Simulation summary

compound, symmetry, functional, result
HfFeCoB2, I-4m2, r²SCAN, energy above hull 177 meV/atom; cohesive energy 6.18 eV/atom; states at Fermi level 0.51 per eV per atom; unenhanced Sommerfeld coefficient 6.05 mJ/(mol K²); density 10.14 g/cm³; formation energy with spin-orbit coupling -0.553 eV/atom
Sc6Ag5Zn, Cmmm, r²SCAN, energy above hull 2 meV/atom; cohesive energy 3.62 eV/atom; states at Fermi level 0.67 per eV per atom; unenhanced Sommerfeld coefficient 19.0 mJ/(mol K²); density 6.14 g/cm³
NiSn₂, "P1̄, No. 2", r²SCAN, energy above hull 89 meV/atom; cohesive energy 3.78 eV/atom; states at Fermi level 0.48 per eV per atom; unenhanced Sommerfeld coefficient 3.39 mJ/(mol K²); density 8.06 g/cm³; formation energy with spin-orbit coupling -0.047 eV/atom
Zr₂CSe MAX phase, "P6₃/mmc, No. 194", r²SCAN, energy above hull 0.0 meV/atom; cohesive energy 6.77 eV/atom; states at Fermi level 0.17 per eV per atom; unenhanced Sommerfeld coefficient 1.60 mJ/(mol K²); density 6.88 g/cm³
AgAu₂Bi, "P4/mmm, No. 123", r²SCAN, energy above hull 116 meV/atom; cohesive energy 2.93 eV/atom; states at Fermi level 0.36 per eV per atom; unenhanced Sommerfeld coefficient 3.44 mJ/(mol K²); density 14.35 g/cm³; formation energy with spin-orbit coupling 0.110 eV/atom
Ca3Cm2Sb3O14, P-1, r²SCAN, energy above hull 0.0 meV/atom; cohesive energy 5.37 eV/atom; states at Fermi level 0.05 per eV per atom; unenhanced Sommerfeld coefficient 0.14 ×10⁻⁴ k_B/K per atom; density 6.88 g/cm³; net moment 13 μB per formula unit
Y₃Mg₃PdCuAl, "P6̄, No. 174", r²SCAN, energy above hull 15 meV/atom; cohesive energy 3.65 eV/atom; states at Fermi level 0.82 per eV per atom; unenhanced Sommerfeld coefficient 17.28 mJ/(mol K²); density 4.44 g/cm³
KAgPaSe₄, "P2₁/m, No. 11", r2SCAN+rVV10, energy above hull 38 meV/atom; cohesive energy 4.23 eV/atom; states at Fermi level 0.12 per eV per atom; unenhanced Sommerfeld coefficient 2.03 mJ/(mol K²); density 6.30 g/cm³; formation energy with spin-orbit coupling -1.130 eV/atom